First-principles data

hexagonal Cl3 O6 Pr3 W1 (P6_3/m) by r2SCAN meta-GGA -> electron effective mass 4.70 m_0
trigonal As1 Ba1 H1 Zn1 (P3m1) by r2SCAN meta-GGA -> electron effective mass 0.20 m_0
CuAl3As2S2 (P-4m2) by mBJ (remark: doubtful) -> electron effective mass 0.37 m_0
BaCrWO6 (C2) by r2SCAN+U -> electron effective mass 7.20 m_0
rhombohedral Al3 In4 Sb7 (R3m), 29% unlike-species pairs, R3m ordering by HLE16 (remark: doubtful: the gap is so narrow that the bands may be inverted) -> electron effective mass 0.02 m_0
Cs3Na2UCl9 (P-3m1) by r2SCAN+U -> electron effective mass 29.00 m_0
orthorhombic Cu1 Ho1 S2 (Pnma) by r2SCAN meta-GGA -> electron effective mass 0.80 m_0
CuAuAl2Se4 (I-4) by TASK -> electron effective mass 0.18 m_0
TaFeAs (F-43m) by r2SCAN meta-GGA -> electron effective mass 0.35 m_0
triclinic Ag2 S1 Te1 (P1) by r2SCAN+rVV10 -> electron effective mass 0.38 m_0
rhombohedral Nd4 S12 Si3 (R3c) by r2SCAN meta-GGA -> electron effective mass 1.80 m_0
AgGaS2 (P3m1), +1.5% uniaxial strain along [11-20] by HISS (remark: doubtful: the cells may differ in a second way, such as a distortion that only some of them made, so their differences needn't come from the stated change) -> electron effective mass 0.43 m_0
monoclinic Al1 N2 Y1 (C2/m) by DFT-LDA -> electron effective mass 0.31 m_0
NaLa2TaO6 (P21/c) by r2SCAN meta-GGA -> electron effective mass 2.44 m_0
monoclinic Cs2 Sb1 Te4 Y1 (P2/m) by HLE17 (remark: doubtful) -> electron effective mass 0.34 m_0
orthorhombic Br2 O4 Sr3 Te1 (Amm2) by r2SCAN meta-GGA -> electron effective mass 1.10 m_0
monoclinic C14H13N3O3 (Cc) by r2SCAN+rVV10 -> electron effective mass 6.10 m_0
orthorhombic Ag3 As1 F8 (C222) by r2SCAN+rVV10 -> electron effective mass 0.72 m_0
monoclinic Ni1 Pt1 Sn2 Ti2 (Pm) by r2SCAN meta-GGA -> electron effective mass 1.20 m_0
rhombohedral C2 Ca1 O6 V1 (R-3) by r2SCAN+U -> electron effective mass 2.50 m_0
orthorhombic Pb3 S1 Te2 (Immm), (010) in-plane biaxial strain of +3% by r2SCAN meta-GGA (remark: doubtful) -> electron effective mass 0.17 m_0
trigonal Br1 Ge1 I1 (P3m1) by r2SCAN, without spin-orbit coupling -> electron effective mass 0.39 m_0
monoclinic As1 Ca2 O7 V1 (Cm) by r2SCAN meta-GGA -> electron effective mass 10.00 m_0
monoclinic S1 Se1 Sn1 (Pc), 2/2 SL by TASK -> electron effective mass 0.61 m_0